Simulation summary

HfSn2 (Cmcm) by r2SCAN => resistivity times mean free path along worst axis 47.8 ×10⁻¹⁶ Ω m²
U2PuN3 (Immm, no. 71) by r2SCAN => resistivity times mean free path along worst axis 39.5 ×10⁻¹⁶ Ω m²
Zr5Ir2 (C2/c, no. 15) by r2SCAN => resistivity times mean free path along worst axis 51.8 ×10⁻¹⁶ Ω m²
VMnRuAl (P4mm, no. 99) by r2SCAN => resistivity times mean free path along worst axis 47.0 ×10⁻¹⁶ Ω m², spin polarisation of current 41 %
Zr2CoPt (Amm2, no. 38) by r2SCAN => resistivity times mean free path along worst axis 25.5 ×10⁻¹⁶ Ω m²
V4AlC2Sb (P-6m2) by r2SCAN => resistivity times mean free path along worst axis 47.6 ×10⁻¹⁶ Ω m²
Nb2WMn (P4/mmm, no. 123) by r2SCAN => resistivity times mean free path along worst axis 11.5 ×10⁻¹⁶ Ω m²
YCoRu (Imma, no. 74) by r2SCAN => resistivity times mean free path along worst axis 21.8 ×10⁻¹⁶ Ω m²
Mg3In2Ga4 (C2/c, no. 15) by r2SCAN => resistivity times mean free path along worst axis 15.8 ×10⁻¹⁶ Ω m²
VMo5B4 (P4/m, no. 83) by r2SCAN => resistivity times mean free path along worst axis 17.4 ×10⁻¹⁶ Ω m²
Ca2Ru2Rh3B4 (Fmmm, no. 69) by r2SCAN => resistivity times mean free path along worst axis 23.8 ×10⁻¹⁶ Ω m²
Y2Ni9Ga (Cmmm, no. 65) by r2SCAN => resistivity times mean free path along worst axis 14.7 ×10⁻¹⁶ Ω m², spin polarisation of current 14 %